DFT results

At the r2SCAN meta-GGA level, Ag2Au2Sn in P4/mbm shows an electric field gradient (EFG) V_zz at silver nuclei of 5.04 ×10²¹ V/m², a η of the EFG at Ag of 0.61, an electric field gradient (EFG) V_zz at tin nuclei of 9.92 ×10²¹ V/m² and a η of the EFG at Sn of 0.00. According to r2SCAN meta-GGA, the (110) face of Al₁₁GaMg₁₇ in Cm (a half layer of Mg termination above GaAl) has a work function of 3.81 eV.